First-principles data

Q: What does DFT-PBEsol give for KTaN2 (I-42d)?
A: The volume per atom is 18.2 Å³/atom.

Task: estimate the DFT (r2SCAN) result for NTiZr2 (Immm).
Answer: volume per atom 16.9 Å³/atom

Task: estimate the PET-MAD-S 1.6 (machine-learned potential) result for SbTiZr (P4/nmm).
Answer: volume per atom 20.7 Å³/atom

Q: What does PET-OMAD-S (machine-learned potential) give for CdMgPbSe4Zn (I-4) (-1% uniaxial strain along [110])?
A: The volume per atom is 28.3 Å³/atom.

Task: estimate the SOGGA result for Al8Ta3Y (R3m).
Answer: volume per atom 16.4 Å³/atom

Q: What does r2SCAN+SOC give for Cs4AuCl3 (Pm-3m)?
A: The volume per atom is 44.0 Å³/atom.

Q: What does r2SCAN+D3(BJ)-ATM give for Mo2SSe2Te (R3m) (-2.4% biaxial strain in the (0001) plane)?
A: The volume per atom is 20.4 Å³/atom.

Task: estimate the DFT (r2SCAN) result for Cu7In (Fm-3m).
Answer: volume per atom 12.7 Å³/atom

Q: What does PET-MAD-S 1.6 (machine-learned potential) give for AgCu3 (I4/mmm)?
A: The volume per atom is 13.0 Å³/atom.

Task: estimate the r2SCAN+U result for Cu2F6In (P-1).
Answer: volume per atom 12.9 Å³/atom

Task: estimate the DFT (r2SCAN) result for InMnY4 (C2/m).
Answer: volume per atom 28.0 Å³/atom

Q: What does DFT (r2SCAN) give for CoNi2Bi2S2 (C2/m)?
A: The volume per atom is 18.3 Å³/atom.

Q: What does SevenNet-l3i5 (machine-learned potential) give for Co3Ga (Pm-3m) (-2% biaxial strain in the (001) plane)?
A: The volume per atom is 11.5 Å³/atom.

Q: What does DFT (r2SCAN) give for Ti3N4 (titanium(IV) nitride) (Pnma)?
A: The volume per atom is 10.0 Å³/atom.

Task: estimate the DFT-PBEsol result for P3S2TeY6 (C2/m).
Answer: volume per atom 22.5 Å³/atom

Task: estimate the HSE12 result for Co6GeSi2Zn3 (Cmmm) (+2% biaxial strain in the (001) plane).
Answer: volume per atom 11.1 Å³/atom